La4SbO4I (Cmmm, orthorhombic), (031) slab by r²SCAN+D4 -> γ_surf 0.91 J m⁻²
Mg3Ga2Ge3 (Pnma, orthorhombic), (114) slab by DFT-r2SCAN -> γ_surf 0.66 J m⁻²
Sn5Se6 (C2/m, monoclinic), (10-1) slab, Sn5Se6-terminated, with Sn5Se6 beneath by r²SCAN+rVV10 -> γ_surf 0.33 J m⁻²
PdSi15C16 (Cm, monoclinic), (010) slab by DFT-r2SCAN -> γ_surf 2.47 J m⁻²
YCu3Ni4O12 (Im-3, cubic), (100) slab by DFT-r2SCAN -> γ_surf 1.61 J m⁻²
Ca3GaN (Pm-3m, cubic), (111) slab by DFT-r2SCAN -> γ_surf 0.80 J m⁻²
ScHfMnCo3 (R3m), (02-21) surface by r²SCAN+rVV10 -> γ_surf 2.51 J m⁻²
Zn3WN4 (Pmn21, orthorhombic), (230) slab by DFT-r2SCAN -> γ_surf 1.07 J m⁻²
TaWN (P4/nmm, tetragonal), (100) slab, 4.6 Å film by SevenNet-0 (machine-learned potential) -> γ_surf 2.81 J m⁻²
Zr2PtSi2 (C2/m, monoclinic), (20-1) slab by DFT-r2SCAN -> γ_surf 1.88 J m⁻²
TiSn7O16 (Immm, orthorhombic), (010) slab by DFT-r2SCAN -> γ_surf 1.17 J m⁻²
Ag3Zr2F14 (C2/m, monoclinic), (010) slab by DFT-r2SCAN (remark: perhaps lowered by a distortion) -> γ_surf 0.47 J m⁻²